Calculated properties

compound  symmetry  functional  result
Nb6P2N  C2/m, #12  r2SCAN meta-GGA  imaginary part of the interband dielectric function at 0.5 eV 90; imaginary part of the interband dielectric function at 0.75 eV 54; imaginary part of the interband dielectric function at 1 eV 41; imaginary part of the interband dielectric function at 1.25 eV 31; imaginary part of the interband dielectric function at 1.5 eV 30; imaginary part of the interband dielectric function at 2 eV 26
Pt4IrRh3  C2/m, #12  r2SCAN meta-GGA  imaginary part of the interband dielectric function at 3 eV 12; imaginary part of the interband dielectric function at 5 eV 4.2
Hg4I  C2/m, #12  r2SCAN+rVV10  imaginary part of the interband dielectric function at 0.5 eV 16; imaginary part of the interband dielectric function at 0.75 eV 14; imaginary part of the interband dielectric function at 1 eV 10; imaginary part of the interband dielectric function at 1.25 eV 9.4; imaginary part of the interband dielectric function at 1.5 eV 10; imaginary part of the interband dielectric function at 2 eV 12
In4IrRh3  P4/mmm, #123  r2SCAN meta-GGA  imaginary part of the interband dielectric function at 0.5 eV 24; imaginary part of the interband dielectric function at 0.75 eV 15; imaginary part of the interband dielectric function at 1 eV 17; imaginary part of the interband dielectric function at 1.25 eV 18; imaginary part of the interband dielectric function at 1.5 eV 17; imaginary part of the interband dielectric function at 2 eV 14
Cu8Pt3  C2/m, #12  r2SCAN meta-GGA  imaginary part of the interband dielectric function at 3 eV 11; imaginary part of the interband dielectric function at 5 eV 4.8
Sn2Ru2CaB  P4/mmm, #123  r2SCAN meta-GGA  imaginary part of the interband dielectric function at 0.5 eV 9.7; imaginary part of the interband dielectric function at 0.75 eV 12; imaginary part of the interband dielectric function at 1 eV 34; imaginary part of the interband dielectric function at 1.25 eV 17; imaginary part of the interband dielectric function at 1.5 eV 14; imaginary part of the interband dielectric function at 2 eV 14
PdNiZr4  Cmmm, #65  r2SCAN meta-GGA  imaginary part of the interband dielectric function at 0.5 eV 34; imaginary part of the interband dielectric function at 0.75 eV 49; imaginary part of the interband dielectric function at 1 eV 43; imaginary part of the interband dielectric function at 1.25 eV 34; imaginary part of the interband dielectric function at 1.5 eV 39; imaginary part of the interband dielectric function at 2 eV 23
La4AgIn12  Im-3m  r2SCAN meta-GGA  imaginary part of the interband dielectric function at 3 eV 9.4; imaginary part of the interband dielectric function at 5 eV 7.7
MoV4  R-3m, #166  r2SCAN meta-GGA  imaginary part of the interband dielectric function at 3 eV 23; imaginary part of the interband dielectric function at 5 eV 12
GaPt6Pd5  Immm, #71  r2SCAN meta-GGA  imaginary part of the interband dielectric function at 0.5 eV 141; imaginary part of the interband dielectric function at 0.75 eV 79; imaginary part of the interband dielectric function at 1 eV 54; imaginary part of the interband dielectric function at 1.25 eV 41; imaginary part of the interband dielectric function at 1.5 eV 32; imaginary part of the interband dielectric function at 2 eV 20
La2Ge3Si  Fmmm, #69  r2SCAN meta-GGA  imaginary part of the interband dielectric function at 3 eV 13; imaginary part of the interband dielectric function at 5 eV 7.7
Sr2PdAu3Ge4  P-4m2  r2SCAN meta-GGA  imaginary part of the interband dielectric function at 3 eV 7.6; imaginary part of the interband dielectric function at 5 eV 6.7